r²SCAN run on Chevrel-phase Mo6BaS8 finished: solar absorptance of an opaque sample = 64 %, luminous transmittance of a 10 nm thick film = 33 %, spectral width of the indefinite-permittivity range = 0.00 eV, mean ε2 over 800–2500 nm (interband only, no Drude term) = 5.1
r²SCAN run on cubic SnGe in F-43m, cubic finished: solar absorptance of an opaque sample = 54 %, luminous transmittance of a 10 nm thick film = 30 %, mean ε2 over 800–2500 nm (interband only, no Drude term) = 8.0
r²SCAN run on CaAsN in P21/m finished: solar absorptance of an opaque sample = 65 %, luminous transmittance of a 10 nm thick film = 41 %, spectral width of the indefinite-permittivity range = 0.00 eV, mean ε2 over 800–2500 nm (interband only, no Drude term) = 6.2
r²SCAN+rVV10 run on monoclinic SnMgSb in Cm, monoclinic finished: solar absorptance of an opaque sample = 60 %, luminous transmittance of a 10 nm thick film = 31 %, spectral width of the indefinite-permittivity range = 0.00 eV, mean ε2 over 800–2500 nm (interband only, no Drude term) = 5.2
r²SCAN run on hexagonal NiPaAs in P-6m2, hexagonal finished: solar absorptance of an opaque sample = 48 %, luminous transmittance of a 10 nm thick film = 20 %, spectral width of the indefinite-permittivity range = 0.00 eV, mean ε2 over 800–2500 nm (interband only, no Drude term) = 35
r²SCAN+U run on tetragonal SnCu3O4 in I-42m, tetragonal finished: solar absorptance of an opaque sample = 78 %, luminous transmittance of a 10 nm thick film = 79 %, spectral width of the indefinite-permittivity range = 0.00 eV, mean ε2 over 800–2500 nm (interband only, no Drude term) = 9.2
r²SCAN run on monoclinic Pd4Zr2HfP4 in Pm, monoclinic finished: solar absorptance of an opaque sample = 50 %, luminous transmittance of a 10 nm thick film = 22 %, spectral width of the indefinite-permittivity range = 0.00 eV, mean ε2 over 800–2500 nm (interband only, no Drude term) = 22
r²SCAN+rVV10 run on monoclinic Sn2In2S3 in C2/c, monoclinic finished: solar absorptance of an opaque sample = 53 %, luminous transmittance of a 10 nm thick film = 22 %, spectral width of the indefinite-permittivity range = 0.00 eV, mean ε2 over 800–2500 nm (interband only, no Drude term) = 9.2
r²SCAN run on tetragonal GaScBa in P4/nmm, tetragonal finished: solar absorptance of an opaque sample = 52 %, luminous transmittance of a 10 nm thick film = 29 %, spectral width of the indefinite-permittivity range = 0.00 eV, mean ε2 over 800–2500 nm (interband only, no Drude term) = 20
r²SCAN+rVV10 run on orthorhombic LaSbTe in Pnma, orthorhombic finished: solar absorptance of an opaque sample = 54 %, luminous transmittance of a 10 nm thick film = 49 %, spectral width of the indefinite-permittivity range = 0.00 eV, mean ε2 over 800–2500 nm (interband only, no Drude term) = 28
r²SCAN run on monoclinic Ge5SeS4 in C2/m, monoclinic finished: solar absorptance of an opaque sample = 39 %, luminous transmittance of a 10 nm thick film = 8 %, spectral width of the indefinite-permittivity range = 0.00 eV, mean ε2 over 800–2500 nm (interband only, no Drude term) = 20
r²SCAN run on hexagonal TiTe (titanium monotelluride) in P-6m2, hexagonal finished: solar absorptance of an opaque sample = 52 %, luminous transmittance of a 10 nm thick film = 28 %, spectral width of the indefinite-permittivity range = 0.00 eV, mean ε2 over 800–2500 nm (interband only, no Drude term) = 27
r²SCAN+U run on monoclinic V4Mn3NaO12 in C2/m, monoclinic finished: solar absorptance of an opaque sample = 73 %, luminous transmittance of a 10 nm thick film = 78 %, mean ε2 over 800–2500 nm (interband only, no Drude term) = 9.7
r²SCAN run on Ru2HfSn in P4/mmm finished: solar absorptance of an opaque sample = 52 %, luminous transmittance of a 10 nm thick film = 25 %, spectral width of the indefinite-permittivity range = 0.00 eV, mean ε2 over 800–2500 nm (interband only, no Drude term) = 26